Simulation summary

r2SCAN+rVV10 gives Rh2RuTe6 [Pnma, no. 62] a cell volume (Z = 4) of 844.9 Å³. PBEsol predicts that BeHg3Se2Te2 [Pmm2, no. 25] has a cell volume (8 atoms) of 226.4 Å³.